According to r2SCAN meta-GGA, O₁₂P₄SnZn (space group No. 15) has an effective hole mass along a direction tilted 7° from the c axis of 5.4 mₑ, a m*h,b of 11 mₑ and a hole effective mass at 7° from the normal to the bc plane of 24 mₑ. According to r2SCAN meta-GGA, Ge₂SnY₂ (space group No. 65) has a bulk resistivity times mean free path along the axis where the product is largest of 20.7 ×10⁻¹⁶ Ω m². According to r2SCAN+rVV10, C₁₄H₂₀O₂ (space group No. 2) has a C11 of 16.9 GPa, a C12 of 12.6 GPa, a C13 of 13.4 GPa, a C22 of 22.6 GPa, a C23 of 14.4 GPa and a C33 of 17.9 GPa. According to r2SCAN with HSE06 band edges, N_O in B₆CaHfO₁₈Sr₆ (space group No. 148) (18f lattice site located at 0.04, 0.16, 0.38) has a zero-phonon line for electron capture in charge state 0 of 4.11 eV, a structural relaxation energy after a defect of charge 0 captures an electron of 1.32 eV, a mean energy of the phonons coupled to electron capture by a center of charge 0 of 78 meV, a Huang–Rhys factor (lower bound) for electron capture in the 0 charge state of 17.0 and a PL peak position for radiative electron capture by the 0 charge state of 2.79 eV. At the DFT (PBEsol) level, In₃Mg₄Sn (space group No. 123) (in the Mg₄In₃Ga lattice) (remark: doubtful) shows a DOS near EF (about ±0.2 eV) of 0.393 states/eV per atom. According to r2SCAN+U, CaLaCrTiO6 (space group Pc) has an energy offset ΔE to the next same-spin valence band of 0.16 eV. According to r2SCAN+rVV10, Ba₃Bi₂Sb₂Zn₂ (space group No. 12) has an unsigned quadrupole coupling constant (QCC) of Bi of 186 MHz, a position of the highest-frequency peak in the bismuth NQR spectrum of 29.3 MHz, an electric field gradient Vzz at Sb of 38.6 ×10²¹ V/m², a quadrupole asymmetry parameter for antimony of 0.63, an unsigned quadrupole coupling constant (QCC) of Sb of 507 MHz and a position of the highest-frequency peak in the antimony NQR spectrum of 143 MHz. According to r2SCAN meta-GGA, a (1 1 0) slab of PtRhW (space group No. 44) (8.9 Å thick) has a surface energy per unit area of 2.5 J/m2.